{"compound": "Al2WN4", "space_group": "R-3", "method": "r2SCAN+rVV10", "K_0 [GPa]": 177}
{"compound": "ordered Sr0.5Ca0.5", "space_group": "Pmmn", "method": "r2SCAN meta-GGA", "K_0 [GPa]": 14}
{"compound": "Nb3WMo", "space_group": "C2/m", "method": "r2SCAN meta-GGA", "K_0 [GPa]": 219}
{"compound": "CaV2B6", "space_group": "Immm", "method": "r2SCAN meta-GGA", "K_0 [GPa]": 208}
{"compound": "MgHf5", "space_group": "P-62m", "method": "r2SCAN meta-GGA", "K_0 [GPa]": 98}
{"compound": "Sr4Mg3Ir2", "space_group": "C2/m", "method": "r2SCAN meta-GGA", "K_0 [GPa]": 29}
{"compound": "LaYCo", "space_group": "Cm", "method": "r2SCAN meta-GGA", "K_0 [GPa]": 38}
{"compound": "K2SO4", "space_group": "Pnma", "method": "revTPSS", "K_0 [GPa]": 26}
{"compound": "TiAg2Ga", "space_group": "P63/mmc", "method": "DFT (PBEsol)", "K_0 [GPa]": 123}
{"compound": "Y3AlC3", "space_group": "P63/m", "method": "r2SCAN+rVV10", "K_0 [GPa]": 116}
{"compound": "Hf2ZrN", "space_group": "Cmmm", "method": "DFT (PBEsol)", "K_0 [GPa]": 144}
{"compound": "TiPdPb", "space_group": "Fmm2", "method": "r2SCAN meta-GGA", "K_0 [GPa]": 116}